Cu2MoO4 (I41/a, tetragonal) was studied in r2SCAN+U, where its cell volume V equals 532.8 Å³ and its number of atoms in the cell equals 28.

Fe7Pt (Im-3m, cubic) was studied in MACE-MPA-0 (machine-learned potential), where its cell volume V (Z = 2) equals 200.7 Å³.

AgIn2 (I4/mmm, tetragonal) was studied in PET-MAD-S 1.6 (machine-learned potential), where its cell volume V (6 atoms) equals 132.4 Å³ and its volume per atom equals 22.07 Å³.

ordered Pb2CdSe0.5S1.5Te (Cm, monoclinic) was studied in MACE-MPA-0 (machine-learned potential), where its cell volume V equals 674.6 Å³ and its number of atoms in the cell equals 24.

Within r²SCAN, Y3Ir2Sn3 (Cmcm) is found to have a cell volume V of 738.2 Å³, a number of atoms in the cell of 32 and a volume per atom of 23.07 Å³.

HfZrCGe (P-6m2, hexagonal) was studied in MACE-MPA-0 (machine-learned potential), where its cell volume V equals 129.8 Å³, its number of atoms in the cell equals 8 and its volume per atom equals 16.22 Å³.

Ag5BiSeS3 (P21, monoclinic) was studied in r2SCAN+rVV10, where its cell volume V (80 atoms) equals 1633 Å³.

Within r²SCAN, V2RuAu (P4/nmm, tetragonal) is found to have a cell volume V (Z = 2) of 117.0 Å³.

Within GGA-PBEsol, Zn4SSeTe2 (P3m1, trigonal) is found to have a cell volume V of 194.1 Å³ and a number of formula units Z of 1.

KBaBi2MnFe3O10 (Pmm2) was studied in r²SCAN, where its cell volume V (18 atoms) equals 238.3 Å³ and its volume per atom equals 13.24 Å³.

Within r²SCAN, FeGa6Si2 (P-62m, hexagonal) is found to have a cell volume V (Z = 1) of 142.8 Å³.

Within r²SCAN, CoNiHg2 (P4/mmm) is found to have a cell volume V of 62.77 Å³ and a number of formula units Z of 1.

Within BLYP, NaH3Se2O6 (P21/c, monoclinic) is found to have a cell volume V of 334.6 Å³, a number of atoms in the cell of 24 and a volume per atom of 13.94 Å³.

Within r²SCAN, Y2Zr2N3 (R-3m, rhombohedral) is found to have a cell volume V (hexagonal axes) of 323.6 Å³ and a number of atoms in the cell of 21.

Within PET-OMAD-S (machine-learned potential), RuAl2N3 (Pmmn) is found to have a cell volume V (Z = 2) of 104.6 Å³.

Within GGA-PBEsol, NiAg (P63/mmc, hexagonal) is found to have a cell volume V of 54.39 Å³ and a number of formula units Z of 2.